DFT results

At the r2SCAN+rVV10 level, indium at the lead position in SnPbS2 in P21/c (1 in 8) shows a lattice parameter along the a axis of 5.937 angstrom, a lattice constant b of 11.45 angstrom, a c lattice constant of 5.925 angstrom, a mean distance between the dopant and its 6 nearest neighbours of 2.983 angstrom and a volume change per atom of -1.044 %. According to B3LYP, InZr2C MAX phase has a lattice parameter along the a axis of 3.391 angstrom and a c lattice constant of 15.100 angstrom. Experiment gives it a = 3.34, c = 14.91 Å (MAX phase).